DFT results

With DFT-r2SCAN, we obtain for MgPd4Cd3 (I4/mmm) a magnetic moment of 0.00 μB/formula unit.